Simulation summary

Ta₂IrAl₃ in P6₃/mmc by r2SCAN => cell volume V 183.1 Å³, number of formula units Z 2
Cd₈SeTe₇ in Pmm2 by HSE06 => cell volume V 552.0 Å³, number of formula units Z 1, volume per atom 34.50 Å³
Nb4WSe10 in R3m by r2SCAN+rVV10 => cell volume V (hexagonal axes) 993.1 Å³, number of atoms in the cell 45
LaRu₂P₂ in I4/mmm by HSE06 => cell volume V 173.3 Å³, number of formula units Z 2
CaFeC in P4/nmm by MACE-MPA-0 (machine-learned potential) => cell volume V (6 atoms) 99.53 Å³
Pb2Sc4HfO12 in P-1 by r2SCAN => cell volume V (19 atoms) 231.6 Å³
LaZrTa3O11 in C2221 by r2SCAN => cell volume V (64 atoms) 863.4 Å³, volume per atom 13.49 Å³
HMnOCl in Cmc2₁ by r2SCAN => cell volume V (Z = 4) 215.9 Å³
Eu₂MnZn₄ in P4/nmm by PBE+U => cell volume V (14 atoms) 306.7 Å³
LiZrNO in Pmmn by r2SCAN => cell volume V 87.36 Å³, number of formula units Z 2, volume per atom 10.92 Å³
KYO2 in R-3m by PBE => cell volume V (hexagonal axes) 196.8 Å³, number of atoms in the cell 12, volume per atom 16.40 Å³
AgCuGa₂Se₄ in I4̄ by PBEsol => cell volume V 365.7 Å³, number of formula units Z 2